Calculated properties

HfTaTi2N4 [Pmmm, No. 47] by GGA-PBEsol -> Debye temperature from elastic wave velocities 632.8 K